Calculations on La2AlSi2 (Immm, orthorhombic) with DFT-LDA yield a unit cell volume of 224.8 Å³ and a number of atoms in the cell of 10.
Calculations on Ag2HfSe3 (Cmc21) with DFT (PBEsol) yield a unit cell volume of 598.8 Å³ and a number of atoms in the cell of 24.